DFT results

LiCuO (I4/mmm), V(Cu) center, optimal growth conditions for forming the defect by r2SCAN with HSE06 band edges (remark: further charges may be stable) => defect formation enthalpy with the Fermi energy at midgap 0.85 eV
C12H11CdN9O3 (C2) by r2SCAN+rVV10 => intralayer electron effective mass 3.0 m_e, electron DOS effective mass 5.0 m_e, 300 K effective density of conduction-band states N_C 2.8e+20 cm^-3, energy separation between the two lowest conduction bands 0.43 eV, effective hole mass 25 m_e, in-plane m_h* 17 m_e
Mg2ZnAl (P1) by MACE-MPA-0 (machine-learned potential) => formation energy from the elements 0.0 eV atom⁻¹
cubic potassium manganese fluoride by r2SCAN+rVV10 => formation energy from the elements -3.0 eV atom⁻¹
Sc2GaSi2 (P4/mbm) by DFT-r2SCAN => wavelength at the reflectance minimum 690 nm, reflectivity at the dip 52 %
NiCuZn (I4mm) by DFT-r2SCAN => closest Ni–Cu contact distance 2.47 Å, closest Ni–Zn contact distance 2.47 Å
Mg5VCl12 (C2/m) by r2SCAN+U+rVV10 => formation energy from the elements -2.1 eV atom⁻¹
Fr3CsPt2H4 (Amm2), +1.5% biaxial strain in the (100) plane by DFT-HSE06 => lowest zone-centre optic mode frequency (negative when imaginary) 16.64 cm-1
Lu3ScO6 (R-3), at 300 K by DFT-r2SCAN => median phonon mean free path for heat conduction 140 nm, median v_g (heat carriers) 2.9 km/s, median lifetime of heat-carrying phonons 43 ps
Pt11In5 (P2/m) by DFT-r2SCAN => mean atoms-in-molecules (AIM) charge on Pt -0.48 e, mean atoms-in-molecules (AIM) charge on In 1.05 e
C6H6CuIN2O (P2_1/c) by r2SCAN+rVV10 => closest O–H contact distance 1.00 Å, closest C–H contact distance 1.08 Å, closest C–N contact distance 1.28 Å, shortest C–C bond length 1.38 Å, closest Cu–N contact distance 2.02 Å, closest Cu–I contact distance 2.59 Å
Ba3Co2O9 (R-3c), temperature: 300, mass of: Co, mass: 300.0 by Boltzmann equation in r2SCAN, with Co's mass set to 300 => mean relative phonon linewidth at 300 K (BTE, r2SCAN, one element's mass changed) 2.09 %, share of κ_lat due to interband phonon tunnelling at 300 K (r2SCAN, Boltzmann equation, mass substitution on one element) 7.95 %, four-phonon scattering fraction for heat-carrying modes at 300 K from the Boltzmann transport equation with r2SCAN and an altered atomic mass for one element 6.7 %, phonon mean free path at 50% cumulative lattice thermal conductivity at 300 K (BTE, r2SCAN, one element's mass changed) 24.2 nm
Y4Rh2Au (R-3m) by DFT-r2SCAN => modulus of rigidity 29.8 GPa, Young's modulus (Y) 80.1 GPa, Poisson ratio 0.35, volumetric mass density 7.69 g/cc, B 87.1 GPa, universal anisotropy index A^U 1.2
Na4Zr2Si3O12 (R-3c) by r2SCAN shifted to the HSE06 gap => n_o(589 nm) 1.71, index of refraction along c at a wavelength of 589 nm 1.68; vs experiment: refractive index 1.715 (hexagonal, at 589 nm, in the basal plane), refractive index 1.692 (hexagonal, at 589 nm, along c)
Mn4SnC2As (P-6m2), cell parameters taken from Mn4GeC2As by DFT (LDA) (remark: doubtful) => magnetocrystalline anisotropy K per atom (K > 0 for an easy axis) -0.042 meV/atom, MCA energy density (+ easy axis, − easy plane) -0.644 MJ/m³, orbital magnetic moment μ_L of the most magnetic species 0.001 μB
NbMo5 (Cmmm) by HISS (remark: doubtful: the k-mesh, or the interpolation on it, may be too coarse) => density of states within about 0.2 eV of the Fermi energy 0.401 states/eV per atom
ordered W0.75Mo0.25Te0.5Se1.5 (P-6m2), T/K = 600 by r2SCAN+rVV10 => lattice contribution to the thermal conductivity along a within one grain of size 100 nm 12 W/(m K), lattice thermal conductivity along the b axis within a single 100 nm grain 12 W/(m K), phonon thermal conductivity in the c direction inside one 100 nm grain 0.23 W/(m K)
Y4MgRh (F-43m) by DFT-r2SCAN => Fermi-level DOS projected onto Y 4d orbitals (per eV per Y atom) 0.98, Fermi-level DOS projected onto Rh 4d orbitals (per eV per Rh atom) 0.18
cesium hexahydroperoxostannate (P-3), tin-119 Mössbauer spectra by r2SCAN+rVV10 => Sn Mössbauer isomer shift with respect to CaSnO3 or SnO2 0.52 mm/s, QS(Sn) 0.06 mm/s, main component V_zz of the EFG tensor at Sn -0.68 ×10²¹ V/m², Sn-site field-gradient asymmetry parameter 0.00
Li4CuWO6 (C2) by DFT-r2SCAN => cell volume per atom 9 Å³/atom
M-YTaO4 (C2/c), Co on Ta's site, in the growth that favours it most by r2SCAN with HSE06 band edges => formation energy in the +3 charge state with the Fermi level at the valence band maximum -0.16 eV, formation energy in the +1 charge state with the Fermi level at the valence band maximum 1.66 eV, formation energy in the 0 charge state with the Fermi level at the valence band maximum 2.64 eV, formation energy in the -1 charge state with the Fermi level at the valence band maximum 4.00 eV, formation energy in the -2 charge state with the Fermi level at the valence band maximum 6.46 eV
LuB2C (Pbam) by DFT-r2SCAN => bare conduction-electron plasma energy E_p 4.15 eV, minimum unscreened ħω_p over polarizations 3.39 eV, ħω of the lowest plasmon 18.96 eV, −ε′/ε″ (633 nm) 0.03, solar absorptance α_s (opaque) 52 %, visible transmittance T_vis at a film thickness of 10 nm 50 %
C30H40N2O2S4 (P-1) by r2SCAN+rVV10 => effective mass of holes at 2° to the b-axis 2.5 m_e, hole effective mass m_h* at 19° from the (100) normal 40 m_e
Hf5Co (Cmmm) by HSE12 => density of states within about 0.2 eV of the Fermi energy 0.506 states/eV per atom